Computed values

crystal & theory & remark & result \\
\hline
P42/mnm ZnF2(100)/P42/mnm SnO2(110), coincidence cell 4 & r2SCAN+rVV10 & - & work of separation 1.54 J/m²; shortest distance across 1.90 Å; interface dipole 0.0721 eV \\
I4/mmm Pt2Si(101)/I4/mmm Bi2O2Te(101) & r2SCAN+rVV10 & this method failed a lab check: work of separation & work of separation 1.21 J/m² \\
I4/mmm Ca4P2O(001)/Pnma Ca2Sn(100) & r2SCAN+rVV10 & - & work of separation 1.07 J/m²; shortest distance across 2.72 Å; interface dipole 0.10 eV \\
Hf-terminated orthorhombic perovskite-type SrHfO3(101)/Ir(001) interface & r2SCAN+rVV10 & this method failed a lab check: a work of adhesion's change between two substrates & work of separation 1.97 J/m²; work of adhesion (at most twice the metal's surface energy) 1.97 J/m²; contact angle 116 degrees \\
Fm-3m LaH2(111)/Pnma TiSi(001) & r2SCAN+rVV10 & - & work of separation 1.86 J/m²; shortest distance across 1.83 Å; contact potential -1.49 eV \\
P42/m PdS(001)/P4mm BaTiO3(100) & r2SCAN+rVV10 & - & work of separation 0.942 J/m²; shortest distance across 2.00 Å; interface dipole 2.69 eV \\
I4/mmm In(101)/P-3m1 PdTe2(0001) & r2SCAN+rVV10 & - & work of separation 0.909 J/m²; shortest distance across 3.01 Å; contact potential -0.944 eV \\
P63/mmc MoSe2(0001)/Cmcm YBO3(100) & r2SCAN+rVV10 & - & work of separation 0.446 J/m²; shortest distance across 2.92 Å; interface dipole 0.0529 eV \\